Task: estimate the DFT-r2SCAN result for monoclinic Ni3Sn4 (space group C2/m) (ε_[100] = -2.4%, uniaxial).
Answer: maximum first-shell Sn–neighbour separation r_max 2.916 Å and mean ε_trans 0.646 %